- (010)-oriented orthorhombic Pt1 Si1 Y2 surface (Amm2, #38), d_slab = 4.0 Å: DFT-HSE06 theoretical smallest direct gap 0.372 eV
- cubic PtAl (100)/orthorhombic Mg2SiO4 (010) interface: r2SCAN+rVV10 with HSE06 band edges (remark: this method failed a lab check: a barrier's change between two metals on one substrate) electron barrier 2.65 eV, hole barrier 4.13 eV
- In on InGaP2(001): DFT-r2SCAN interface energy 0.42 J/m²
- monoclinic I1 O5 V1 (Cc, #9): r2SCAN with spin–orbit coupling r2SCAN gap with the coupling 2.19 eV
- orthorhombic Fr2 Se3 U1 (Cmcm, #63): r2SCAN+rVV10 nearest neighbours (U–Se) 2.65 Å, nearest neighbours (Fr–Se) 3.67 Å
- Sc2Pt3 (Fdd2): DFT-r2SCAN states at the Fermi level per eV per atom of its element (Sc 3d) 0.41, states at the Fermi level per eV per atom of its element (Pt 5d) 0.14
- monoclinic Br3 Ga1 Rb1 (P21/c, #14): r2SCAN+rVV10 distance to the next valence band 0.00 eV
- tetragonal Ta1 W7 (P4/mmm, #123): DFT-r2SCAN bulk modulus 305 GPa